At the r2SCAN meta-GGA level, Zn6SeTe5 (space group P3m1) shows a unit cell volume of 331.3 Å³ and a number of formula units Z of 1.
According to r2SCAN+U, AuVF₆ (space group No. 10) has a unit cell volume (8 atoms) of 131.6 Å³.